Calculated properties

When Mn2Hf3MoN3 (P4/mmm) is calculated with PBEsol+DMFT at 600 K, paramagnetic, the mass enhancement by DMFT is 1.97, the electronic heat capacity coefficient γ by DMFT, per formula unit is 31.5 mJ/(mol K²), the instantaneous local moment by DMFT is 2.13 μB, the lasting local moment by DMFT is 0.92 μB and the paramagnet's gap by DMFT is 0.0 eV.

When zinc blende AlP (F-43m) (at the r2SCAN geometry) is calculated with PBEsol (remark: on the structure from r²SCAN, of the electrons alone, at long wavelengths), the refractive index is 2.88 and the birefringence is 0.000. Experimentally, AlP (F-43m) has a refractive index of 2.85 (at 630 nm).

We ran r²SCAN on Sc4AuC2Sb (P-6m2) and found that its states at Fermi level with spin-orbit coupling is 0.36 per eV per atom.

When SrAg2SiF8 (P2/m) is calculated with r²SCAN, the nearest neighbours (Si–F) is 1.67 Å, the nearest neighbours (Ag–F) is 2.36 Å and the nearest neighbours (Sr–F) is 2.44 Å.

We ran r²SCAN on Sr2Y2CP2 (P4/nmm) and found that its formation energy is -1.10 eV per atom.

We ran r²SCAN on Ti2PdPt (P4/mmm) and found that its permittivity at 633 nm (ε1) is -7.0 and its permittivity at 633 nm (ε2) is 18.

When Sr2Co3O8 (P-1) is calculated with r²SCAN+U shifted to the HSE06 gap, the calculated onset above band gap is 0.12 eV, the onset of direct absorption at 10 per μm is 2.88 eV, the direct absorption at 589 nm is 0.00 per μm and the efficiency of an ideal solar cell 0.5 μm thick by direct absorption is 8.4 %.

When hafnium replacing strontium in BaSrRhGe (R3m) (1-in-7 replacement) is calculated with SG4, the density of states within about 0.4 eV of the Fermi level is 0.886 states/eV per atom.

We ran HSE06 on an indium monovacancy in ScInO3 (R-3) (remark: further charges may be stable) and found that its transition level below conduction band (+2/+1) is 3.44 eV, its transition level above valence band (+1/-1) is 1.51 eV, its transition level below conduction band (+1/-1) is 3.37 eV, its transition level above valence band (-1/-3) is 1.68 eV and its transition level below conduction band (-1/-3) is 3.20 eV.

We ran r²SCAN+rVV10 on ZrP2S6 (Fdd2) and found that its electron effective mass is 3.10 electron masses.

We ran a dielectric-dependent hybrid + spin-orbit coupling on β-Al0.25Ga1.75O3/β-Al1.5Ga0.5O3 on β-Al0.5Ga1.5O3(−201) (remark: this method failed a lab check: barrier for holes) and found that its hole barrier from the first layer into the second is 0.374 eV.

When spinel MgAl2Se4 is calculated with AM05, the Poisson's ratio (Hill average) is 0.314, the longitudinal speed of sound in a polycrystal is 4.950 km/s, the transverse speed of sound in a polycrystal is 2.576 km/s and the elastic Debye temperature is 305.5 K.

We ran r²SCAN+rVV10 on RbVOCl4 (C2) and found that its distance to the next valence band is 0.20 eV.

When CaSnTe2 (R-3m) (lattice parameters set to SrSnTe2 values) is calculated with HSE06, the calculated band gap is 1.60 eV.

We ran r²SCAN on Y3Ru2In (P4/mmm) (remark: metallic, and in good metals electrons carry most of the heat) and found that its electronic thermal conductivity by Wiedemann Franz at 300 K (PBEsol) is 61 W/(m K), its bulk over shear modulus is 2.23, its longitudinal sound speed is 4.44 km/s, its transverse sound speed is 2.35 km/s, its mean sound speed is 2.63 km/s, its Debye temperature is 279 K and its minimum lattice thermal conductivity is 0.65 W/(m K).

When Zn2SnO4 (Cmmm) is calculated with r²SCAN-L, the formation energy is -1.64 eV per atom.

When Sc2MgGeP4 (Pm) is calculated with r²SCAN+rVV10, the formation energy is -0.99 eV per atom.

When Sr2PdSb2 (C2/m) is calculated with r²SCAN+rVV10, the wavelength (dip in reflectance) is 520 nm and the reflectance (dip in reflectance) is 37 %.

When SrAu4In4 (P42/nmc) is calculated with r²SCAN, the states at the Fermi level per eV per atom of its element (Sr 4d) is 0.46, the states at the Fermi level per eV per atom of its element (Au 5d) is 0.075, the states at the Fermi level per eV per atom of its element (In 5s) is 0.11 and the states at the Fermi level per eV per atom of its element (In 5p) is 0.43.

When Pd6SnAs (P4/mmm) is calculated with r²SCAN, the reflectance (450 nm) is 65 %, the reflectance (550 nm) is 65 %, the reflectance (633 nm) is 66 % and the reflectance (650 nm) is 66 %.

When BaSr3Zn (C2/m) is calculated with r²SCAN, the states at the Fermi level per eV per atom of its element (Ba 5d) is 0.76, the states at the Fermi level per eV per atom of its element (Sr 4d) is 0.63 and the states at the Fermi level per eV per atom of its element (Zn 3d) is 0.003.

We ran HSE06 + spin-orbit coupling on electrons in LuNbO4 (P2/c) and found that its highest power factor over relaxation time (300 K) is 12 ×10¹⁰ W/(m K² s), its highest power factor over relaxation time (600 K) is 21 ×10¹⁰ W/(m K² s) and its highest power factor over relaxation time (900 K) is 25 ×10¹⁰ W/(m K² s).

When SrCuNi2F8 (Cmmm) is calculated with r²SCAN, the volume is 13.1 Å³ per atom.

We ran r²SCAN on Ga7B3 (C2/m) and found that its volume is 16.4 Å³ per atom.

When Ca3Pd7P4 (C2/m) is calculated with r²SCAN, the reflectance (450 nm) is 41 %, the reflectance (550 nm) is 43 %, the reflectance (633 nm) is 45 % and the reflectance (650 nm) is 45 %.

We ran r²SCAN + spin-orbit coupling on Y2Ti2O5Se2 (I4/mmm) (remark: The undoped crystal's own electrons and holes change the coefficient by 10 μV/K or more up to 10¹⁹ per cm³ at 600 K and up to 10²⁰ at 900 K, and the second set's often at heavier doping and lower temperature too. Those values, of which some even have their sign reversed, hang on the gap, and on giving electrons and holes the same relaxation time. r2SCAN usually makes a gap too narrow. HSE06 gives these bands a gap of 1.13 eV) and found that its undoped conductivity over relaxation time (a, 300 K) is 0.0017 ×10¹⁸ per Ω m s, its undoped conductivity over relaxation time (a, 600 K) is 0.20 ×10¹⁸ per Ω m s, its undoped conductivity over relaxation time (a, 900 K) is 1.2 ×10¹⁸ per Ω m s, its undoped conductivity over relaxation time (c, 300 K) is 1.1e-06 ×10¹⁸ per Ω m s, its undoped conductivity over relaxation time (c, 600 K) is 0.0029 ×10¹⁸ per Ω m s and its undoped conductivity over relaxation time (c, 900 K) is 0.036 ×10¹⁸ per Ω m s.

We ran HSE06 on Hf3Zr2MnGaSb2 (Amm2) (antiferromagnetic order between adjacent (001) planes) and found that its volume is 21.5 Å³ per atom.

When Cd2TaN3 (C2/m) (uniaxial ε_[100] = +2.4%, ε⊥ = 0) is calculated with M05, the calculated band gap is 2.66 eV.

We ran r²SCAN on YZr3N4 (Cmmm) and found that its shear modulus is 160 GPa, its Young's modulus is 392 GPa, its Poisson ratio is 0.23, its density is 6.91 g/cm³, its hydrostatic bulk modulus is 239 GPa and its universal anisotropy index is 0.13.

When La6Al2O (Fm-3m) (uniaxial [110] strain of +0.75%) is calculated with r²SCAN, the lowest optical phonon at the zone centre (negative if imaginary) is 15.70 cm⁻¹.

When BaRh5Sb3 (Cmcm) is calculated with r²SCAN, the states at Fermi level with spin-orbit coupling is 0.49 per eV per atom.

When amorphous Si93Sr7 oxide is calculated with r²SCAN (remark: a learned potential made the glass), the formation energy is -2.941 eV/atom.